DFT results

r2SCAN+rVV10 run on SrAgBi₂ (space group I4/mmm, No. 139) finished: total spin moment = 0.00 μB per formula unit
DFT-PBEsol run on LiTi2B6 (space group C2/m) finished: total spin moment = 0.00 μB per formula unit